First-principles data

Within GGA-PBEsol, Ba2IrCuCd4 (Amm2) is found to have a unit cell volume (Z = 2) of 396.5 Å³.
In3GaP2Sb2 (Cm) was studied in GGA-PBEsol, where its volume of the conventional unit cell equals 452.9 Å³ and its number of formula units Z equals 2.
W3Pt2C2 (P63/mmc) was studied in r²SCAN, where its unit cell volume equals 177.0 Å³ and its number of formula units Z equals 2.
PdTaNbTe6 (Cm) was studied in rVV10, where its cell volume (Z = 2) equals 510.3 Å³.
Cs4In4PoTe3 (I4mm) was studied in PET-MAD-S 1.6 (machine-learned potential), where its volume of the conventional unit cell (Z = 2) equals 1059 Å³.
Cr2FeRuN (P4/mmm) was studied in GGA-PBEsol, where its unit cell volume equals 52.00 Å³ and its number of formula units Z equals 1.
Within r²SCAN, Ti3Nb2VN6 (Amm2) is found to have a cell volume of 234.2 Å³ and a number of atoms in the cell of 24.
Within GGA-PBEsol, YRh3Ga (Pm-3m) is found to have a cell volume of 91.69 Å³ and a number of atoms in the cell of 5.
Within PET-OMat-S+D3(BJ) (machine-learned potential), WMo3Se4Te4 (Cm) is found to have a conventional cell volume of 522.2 Å³ and a number of formula units Z of 2.
Ta2W3Ti2 (R-3m) was studied in HISS, where its unit cell volume (hexagonal axes) equals 345.4 Å³, its number of formula units Z equals 3 and its volume per atom equals 16.45 Å³.
SrCaSi (Pnma) was studied in PET-OMat-S (machine-learned potential), where its cell volume V (Z = 4) equals 364.8 Å³ and its volume per atom equals 30.40 Å³.
Within PET-MAD-S 1.6 (machine-learned potential), AlSb (F-43m) is found to have a conventional cell volume (8 atoms) of 236.5 Å³.
Within r2SCAN+D4, Hf2N3H2 (R-3m) is found to have a cell volume V (hexagonal axes) of 212.9 Å³, a number of atoms in the cell of 21 and a volume per atom of 10.14 Å³.
CdSbSe2I (C2/m) was studied in PET-OMAD-S (machine-learned potential), where its volume of the unit cell equals 558.3 Å³ and its number of formula units Z equals 4.
Within GGA-PBEsol, NbPt3 (Pm-3m) is found to have a cell volume (Z = 1) of 61.60 Å³.
Within EAM (force field), FePdNi2 (P4/mmm) is found to have a conventional cell volume of 49.02 Å³, a number of formula units Z of 1 and a volume per atom of 12.25 Å³.
Within SevenNet-l3i5 (machine-learned potential), CrMo2Pt6Zn3 (Cmmm) (remark: not the ground state) is found to have a cell volume of 358.8 Å³ and a number of atoms in the cell of 24.
NbRu5Si4 (P4/mmm) was studied in GGA-PBEsol, where its cell volume V (Z = 1) equals 129.2 Å³.
Within r2SCAN+rVV10, TlSbSe2 (R-3m) is found to have a cell volume V (hexagonal axes) of 338.2 Å³, a number of atoms in the cell of 12 and a volume per atom of 28.18 Å³.
Within GGA-PBEsol, ordered RbTa0.75Nb0.25O3 (Im-3m) is found to have a unit-cell volume of 521.2 Å³ and a number of atoms in the cell of 40.
Within GGA-PBE, LuScTaNbO8 (P2) is found to have a unit cell volume (12 atoms) of 147.1 Å³.
Within r2SCAN+D4, S4N4 (tetrasulfur tetranitride) (I-4m2) is found to have a unit cell volume of 316.8 Å³, a number of atoms in the cell of 16 and a volume per atom of 19.80 Å³.
B2 FeRh (Pm-3m) was studied in GGA-PBEsol, where its volume of the unit cell (2 atoms) equals 26.02 Å³.
Within r²SCAN, Ga5BAs6 (P3m1) is found to have a conventional cell volume (Z = 1) of 255.4 Å³.
KYbSiS4 (P2_1) was studied in SCAN, where its volume of the unit cell equals 338.7 Å³ and its number of atoms in the cell equals 14.
Within r2SCAN+U, LaCoInO5 (C2/c) is found to have a conventional cell volume (Z = 8) of 937.0 Å³.
Within MACE-MPA-0 (machine-learned potential), Zr5NbAu2 (P-4m2) is found to have a unit cell volume of 160.6 Å³ and a number of atoms in the cell of 8.
Cd3Zn2Te5 (I-4m2) was studied in GGA-PBEsol, where its unit cell volume equals 632.1 Å³ and its number of atoms in the cell equals 20.
Within r²SCAN, Ni3Sn2O2 (R-3m) is found to have a conventional cell volume (hexagonal axes) of 305.5 Å³ and a number of atoms in the cell of 21.
CoNi3Si8 (Pmmm) was studied in GGA-PBEsol, where its volume of the unit cell (12 atoms) equals 153.4 Å³.
LaCuOSe (lanthanum copper oxyselenide) (P4/nmm) was studied in SCAN, where its cell volume V (8 atoms) equals 143.7 Å³.
Within HSE06+D3, InTe (indium monotelluride) (Fm-3m) is found to have a unit cell volume (Z = 4) of 227.4 Å³ and a volume per atom of 28.42 Å³.